Computed values

| Compound | Space group | Functional | Result |
|---|---|---|---|
| Ac2N2O2Ti | #44 | r2SCANh | unit cell volume 212.0 Å³; number of formula units Z 2 |
| Cd2Pb3S2Te3 | #160 | r2SCAN+rVV10 | conventional cell volume (hexagonal axes, Z = 3) 1076 Å³ |
| gallium selenide (GaSe) | #58 | DFT (LDA) | conventional cell volume (8 atoms) 177.7 Å³ |
| CaLiO4P | #159 | r2SCAN0 | cell volume (Z = 6) 478.8 Å³ |
| aluminum indium phosphide (AlIn3P4) | #215 | PET-OMat-S (machine-learned potential) | cell volume 198.9 Å³; number of formula units Z 1 |
| Zr5Hg intermetallic | #123 | MS-PBEl | unit cell volume (Z = 1) 135.7 Å³; volume per atom 22.61 Å³ |
| ZrAuCu3Ni | R3m | DFT-PBEsol | conventional cell volume (hexagonal axes, Z = 3) 240.9 Å³ |
| magnesium beryllium nickel selenide (Mg5BeNiSe8) | #71 | PET-MAD-S 1.6 (machine-learned potential) | unit cell volume 610.7 Å³; number of atoms in the cell 30 |
| BInLi2S4 | #82 | DFT (r2SCAN) | cell volume V (16 atoms) 301.2 Å³ |
| iron tin selenide (FeSnSe2) | #14 | DFT-PBE | unit cell volume (16 atoms) 445.0 Å³ |
| AsCa4HfS23Sc7Zr4 | #1 | r2SCAN+rVV10 | unit cell volume (Z = 1) 932.0 Å³ |
| ZrS3 | P21/m | PET-OMat-S+D3(BJ) (machine-learned potential) | cell volume V (8 atoms) 161.2 Å³ |